When Ga$_4$IrNiSc$_2$ [Amm2] is calculated with r²SCAN, the elastic stiffness C44 is 37.4 GPa, the elastic stiffness C55 is 73.5 GPa and the elastic stiffness C66 is 96.5 GPa.